Computed values

Ag<sub>5</sub>Pd<sub>6</sub>Mn (Cmmm) | r2SCAN meta-GGA | volume of the unit cell: 379.9 Å³ | number of formula units Z: 2
RuO4 (C2/c) | r2SCAN+rVV10 | unit cell volume (Z = 4): 282.6 Å³
Pd3Ag2Sn (P2/m) | r2SCAN meta-GGA | unit cell volume: 99.15 Å³ | number of formula units Z: 1
half-Heusler BiCoZr | DFT (PBEsol) | unit cell volume (Z = 4): 231.5 Å³
Bi<sub>4</sub>Sb<sub>2</sub>Se<sub>4</sub>Te<sub>5</sub> (Cm) | rVV10 | unit cell volume: 987.6 Å³ | number of atoms in the cell: 30 | volume per atom: 32.92 Å³
Hg<sub>2</sub>WO<sub>4</sub> (mercury(I) tungstate) (P2/c) | r2SCAN meta-GGA | unit-cell volume (14 atoms): 271.9 Å³ | volume per atom: 19.42 Å³
PbTeO<sub>3</sub> (lead(II) tellurite) (P4<sub>1</sub>) | r2SCAN meta-GGA | cell volume: 345.2 Å³ | number of formula units Z: 4
CsCl-type CsBr (Pm-3m) | DFT (PBE) | volume of the unit cell: 84.80 Å³ | number of atoms in the cell: 2
BiCsOSe (Cmc2<sub>1</sub>) | HSE06 hybrid DFT | volume of the conventional unit cell: 497.1 Å³ | number of atoms in the cell: 16
TaRhSn (F-43m) | r2SCAN meta-GGA | unit cell volume: 233.2 Å³ | number of atoms in the cell: 12 | volume per atom: 19.43 Å³
Cu (copper) | PET-OMat-S (machine-learned potential) | unit-cell volume: 47.12 Å³ | number of atoms in the cell: 4 | volume per atom: 11.78 Å³
ScMo5 (Cmmm) | r2SCAN meta-GGA | conventional cell volume: 194.4 Å³ | number of atoms in the cell: 12
Hg<sub>2</sub>CdSeTe<sub>2</sub> (P3m1) | PET-OMat-S (machine-learned potential) | volume of the conventional unit cell (6 atoms): 208.2 Å³
Hg4TaCl6 (C2/m) | r2SCAN+rVV10 | volume of the unit cell: 577.3 Å³ | number of formula units Z: 2 | volume per atom: 26.24 Å³
InCd<sub>2</sub>AgS<sub>4</sub> (I-42m) | PBE0 | unit cell volume: 401.6 Å³ | number of formula units Z: 2 | volume per atom: 25.10 Å³
PtAlCu2 (I-4m2) | EAM (force field) | volume of the unit cell: 105.2 Å³ | number of atoms in the cell: 8
In2GaP2As (Imm2) | DFT (PBEsol) | conventional cell volume: 292.3 Å³ | number of formula units Z: 2 | volume per atom: 24.36 Å³
NdRh3C (Pm-3m) | SevenNet-l3i5 (machine-learned potential) | volume of the unit cell (5 atoms): 76.13 Å³
ScVGe2Si2 (Amm2) | MACE-MPA-0 (machine-learned potential) | volume of the unit cell (12 atoms): 187.9 Å³
V<sub>5</sub>Ge (P4<sub>2</sub>/mmc) | r2SCAN meta-GGA | volume of the unit cell: 319.2 Å³ | number of formula units Z: 4
MoTa<sub>3</sub> (Cmmm) | r2SCAN meta-GGA | unit cell volume (Z = 4): 277.8 Å³
Cs4Na2Li2TeSe3 (Fmm2) | PET-OMat-S (machine-learned potential) | unit-cell volume: 1646 Å³ | number of formula units Z: 4
Cu<sub>7</sub>Au<sub>3</sub> (C2/m) | EAM (force field) | unit cell volume: 264.1 Å³ | number of formula units Z: 2
Ti<sub>7</sub>S<sub>6</sub> (P6<sub>3</sub>/mmc) | r2SCAN+D4 | unit cell volume: 422.5 Å³ | number of formula units Z: 2